crystal  symmetry  method  absorption cross section per unit volume of a small sphere in water from 400 to 700 nm [μm²/μm³]  absorption cross section per unit volume of a small sphere in water from 700 to 1350 nm [μm²/μm³]
La₅AgAu₄  P4/mmm  DFT-r2SCAN  33  7.2
Sc₃InO  Imma  DFT-r2SCAN  19  6.0
LaAg₃Ti₄O₁₂  Im3̄  DFT-r2SCAN  9.0  1.4
Hf2CTe  R3m  DFT-r2SCAN  14  5.6